At the PET-OMat-S (machine-learned potential) level, gadolinium nitride (GdN) [Fm-3m] shows a conventional cell volume (Z = 4) of 124.2 Å³ and a volume per atom of 15.53 Å³.
According to GGA-PBE, LiYSe2 [R-3m] has a conventional cell volume (hexagonal axes, Z = 3) of 279.4 Å³ and a volume per atom of 23.28 Å³.
According to r²SCAN, TaNb2W5 [Amm2] has a conventional cell volume of 530.6 Å³ and a number of atoms in the cell of 32.
According to r²SCAN, PbHgS2 [P3m1] has a conventional cell volume (Z = 1) of 122.2 Å³ and a volume per atom of 30.55 Å³.
At the PET-OMat-S (machine-learned potential) level, rosiaite-type strontium metaantimonate shows a conventional cell volume of 135.6 Å³ and a number of formula units Z of 1.
At the r²SCAN level, Ti5Sn3O [P63/mcm] shows a conventional cell volume of 299.3 Å³, a number of atoms in the cell of 18 and a volume per atom of 16.63 Å³.
According to LDA, argutite (germania) has a conventional cell volume (6 atoms) of 55.19 Å³.
At the r²SCAN level, MgBe4SSe4 [R3m] shows a conventional cell volume (hexagonal axes) of 548.3 Å³, a number of atoms in the cell of 30 and a volume per atom of 18.28 Å³.
According to r2SCAN+rVV10, La4SeS5 [Immm] has a conventional cell volume of 575.4 Å³ and a number of formula units Z of 2.
According to r²SCAN, Al2SiSe [I-42d] has a conventional cell volume (Z = 4) of 374.9 Å³ and a volume per atom of 23.43 Å³.
At the mBEEF level, Sc4CGa2 [I4/mmm] shows a conventional cell volume of 273.1 Å³ and a number of atoms in the cell of 14.
According to HSEsol, Mg12Zn11GeSe24 [Pm] has a conventional cell volume (Z = 1) of 1171 Å³.
According to r²SCAN, MgHf4S5 [P63/mmc] has a conventional cell volume (20 atoms) of 342.4 Å³.
At the GFN1-xTB (tight binding) level, W3TaS8 [P-6m2] shows a conventional cell volume (Z = 1) of 203.9 Å³.
According to r²SCAN, Cd2SeTe [R3m] has a conventional cell volume (hexagonal axes) of 766.8 Å³ and a number of formula units Z of 6.
According to r2SCAN+SOC, Ga4NP2Bi [R3m] has a conventional cell volume (hexagonal axes) of 490.5 Å³, a number of formula units Z of 3 and a volume per atom of 20.44 Å³.